VCr2SiB5 in Pmm2 / DFT-r2SCAN / net magnetic moment 0.00 μB per formula unit
Ti4C3N in I4/mmm / DFT-r2SCAN / magnetic moment 0.00 μB per formula unit
Fe3Mn in Pm-3n / DFT-HSE06 / net moment 12.62 μB/formula unit
U9B2N9 in Cmmm / DFT-r2SCAN / total spin moment 0.00 μB/formula unit